DFT results

With HSE06, we obtain for CdTe (P6_422) a theoretical minimum direct band gap of 1.08 eV. In the lab, CdTe (zinc blende, F-43m) shows a band gap of 1.5 eV.
With HSE06, we obtain for Lu4N2S3 (C2/m) a theoretical minimum direct band gap of 2.44 eV.
Calculations on SnBa2I6 (P-3m1) with HSE06 yield a theoretical minimum direct band gap of 2.57 eV.
With HSE06, we obtain for Hg2O (C2/c) a theoretical minimum direct band gap of 1.77 eV.
With HSE06, we obtain for PbLi2O3 (C2/c) a theoretical minimum direct band gap of 2.59 eV, a theoretical E_gap with SO coupling of 2.39 eV, a calculated density of 7.01 g/cm3 and an energy relative to the most stable decomposition products of -18 meV/atom.
Calculations on Cs3Ag2SnAs3 (P-62m) with HSEsol yield a theoretical minimum direct band gap of 0.49 eV and a calculated density of 5.42 g/cm3.
Calculations on YBr3 (R-3) with HSE06 yield a theoretical minimum direct band gap of 5.30 eV.
With HSE06, we obtain for Ga2Sr3P4 (C2/c) a theoretical minimum direct band gap of 1.88 eV and a calculated density of 3.89 g/cm3. Experimentally, it has a density of 3.931 g/cm³ (monoclinic, single crystal, 200 K, X-ray density).
With r²SCAN+rVV10, we obtain for NaBaP (P-62m) a theoretical minimum direct band gap of 1.21 eV.
With HSE06, we obtain for BeTe (F-43m) a theoretical minimum direct band gap of 4.49 eV and a theoretical E_gap with SO coupling of 2.38 eV. Measurements on it find a smallest direct gap of 4.1 eV (298 K) and a band gap of 2.8 eV.
Calculations on ThC2O6 (C2/c) with r²SCAN+rVV10 yield a theoretical minimum direct band gap of 5.17 eV.
With HSE06, we obtain for CrO3 (Ama2) a theoretical minimum direct band gap of 4.04 eV and a calculated density of 2.32 g/cm3. When CrO3 (orthorhombic, Ama2) is measured, the density is 2.82 g/cm³ (X-ray).